{"compound": "beta-magnesium chloride", "method": "the Bethe-Salpeter equation (on r2SCAN's bands)", "binding energy of the lowest singlet exciton by the Bethe-Salpeter equation [eV]": 0.669, "height of the first bright exciton above the lowest singlet [meV]": 0.000, "total oscillator strength of the first bright exciton [per nm³]": 2.43, "height of the lowest singlet exciton above the lowest triplet [meV]": 227.9}
{"compound": "BiSbCl4", "space_group": "P21", "method": "the Bethe-Salpeter equation (on r2SCAN's bands)", "binding energy of the lowest singlet exciton by the Bethe-Salpeter equation [eV]": 0.279}